DFT results

When hexagonal LaRu₃GeSi [P6̄c2] is calculated with SevenNet-l3i5 (machine-learned potential) (remark: doubtful), the conventional cell volume is 209.9 Å³, the number of atoms in the cell is 12 and the volume per atom is 17.49 Å³. When tetragonal KAg₂VO₄ [I4/mcm] is calculated with r2SCAN+rVV10, the volume of the conventional unit cell is 545.9 Å³, the number of formula units Z is 4 and the volume per atom is 17.06 Å³. We ran PBEsol on D022 tantalum trialuminide [I4/mmm] and found that its volume of the unit cell (8 atoms) is 124.8 Å³ and its volume per atom is 15.60 Å³. We ran mBEEF on Cu3AsS4 [P-43m] and found that its cell volume is 147.4 Å³, its number of formula units Z is 1 and its volume per atom is 18.43 Å³.